Reported measurements

By experiment, one obtains for W (bcc, Im-3m, 2 atoms per cell) a cell volume V of 31.52 Å³.